DFT results

Calculations on Sn₂Au₇PdSr₄Ge₆ in I-42m with SG4 yield a calculated band gap of 0.00 eV.
Calculations on La₄GeSeS₂ in P2/m with HSE06 yield a calculated band gap of 0.00 eV.
Calculations on zinc metasilicate in R3c with HISS yield a calculated band gap of 7.28 eV.
Calculations on ordered CaTe₀.₂Se₀.₈ in R-3m with HSE06 yield a calculated band gap of 2.23 eV.
Calculations on C₁₂H₄CoS₁₂ in P-1 with r²SCAN+rVV10 yield a calculated band gap of 0.00 eV.
With HSE06, we obtain for KPtF6 in R-3m a calculated band gap of 1.33 eV.
Calculations on Rb3NaCu2P2 in Pm with HSE06 yield a calculated band gap of 1.64 eV.
Calculations on UNi2Sn in Fm-3m with r²SCAN yield a calculated band gap of 0.00 eV.
With r²SCAN, we obtain for neodymium tantalate in P2₁/c (remark: 4f levels left out) a calculated band gap of 4.14 eV.
With r²SCAN, we obtain for Y2PdAg6 in C2/m a calculated band gap of 0.00 eV.
Calculations on ordered In₀.₅Ga₀.₅AlS₃ in C2/c with HSE06 yield a calculated band gap of 2.44 eV.
Calculations on Ni3O4 in Cmmm with r²SCAN+U yield a calculated band gap of 1.21 eV.
Calculations on Sr₂Ba₂P₂O in I4/mmm (biaxial ε∥ = +1%, (001) plane) with GW (G₀W₀@r²SCAN) yield a calculated band gap of 1.52 eV.
With r²SCAN, we obtain for a (110)-oriented surface of Ti-Pt-Al compound TiPt₂Al in P4/mmm (t_film = 4.0 Å) a calculated band gap of 0.00 eV.
With HSE06, we obtain for La₃NS₃ in Pnma a calculated band gap of 2.17 eV.
With HSE06, we obtain for Bi₃IrO₆ (bismuth iridium oxide) in Ia-3 a calculated band gap of 1.26 eV.
Calculations on hexagonal monocalcium aluminate with HSE06 yield a calculated band gap of 5.99 eV.
Calculations on the Y-Au compound YAu₃ in Fm-3m with HSE06 yield a calculated band gap of 0.00 eV.
With optPBE-vdW, we obtain for OsAlO₄ (osmium aluminum oxide) in P2₁/c a calculated band gap of 0.00 eV.
Calculations on chalcopyrite cadmium silicon arsenide (with r2SCAN cell and atomic positions) with HSE06 yield a calculated band gap of 1.42 eV. In the lab, it shows a band gap of 1.55 eV (chalcopyrite).
Calculations on Lu₂PSe in R-3m with r²SCAN+rVV10 yield a calculated band gap of 0.00 eV.
Calculations on cerussite (PbCO3) in Pnma with HSE06 yield a calculated band gap of 4.90 eV. In the lab, PbCO3 (Pnma) shows a band gap of 4.4 eV.
Calculations on Ba2Ca4P2SbAs in I4mm with HSE06 yield a calculated band gap of 2.31 eV.
Calculations on Cd₂CoPtN (cadmium cobalt platinum nitride) in P4/mmm with HSE06 yield a calculated band gap of 0.00 eV.
With GGA-PBEsol, we obtain for the Nb-Ru-Fe-In compound NbRuFeIn in F-43m (biaxial ε∥ = +1.5%, (001) plane) a calculated band gap of 0.00 eV.
Calculations on CsRbOsO2F4 in Cm with MS2 yield a calculated band gap of 1.65 eV.
With GGA-PBEsol, we obtain for TaWSe₅ (tantalum tungsten selenide) in C2/c a calculated band gap of 0.00 eV.
Calculations on TaNbSe (tantalum niobium selenide) in P4/nmm with r²SCAN+rVV10 yield a calculated band gap of 0.00 eV.
With sX-LDA, we obtain for LaYO3 in P3m1 a calculated band gap of 5.25 eV.
Calculations on ScNb₂O₆ (scandium niobium oxide) in P2₁/c with HSE06 yield a calculated band gap of 0.00 eV.
With HSE12, we obtain for Mo₄C₃ (molybdenum carbide) in R-3m a calculated band gap of 0.00 eV.
Calculations on Tl₂ZrS₃ (thallium zirconium sulfide) in P2₁/m with HSE06 yield a calculated band gap of 1.42 eV.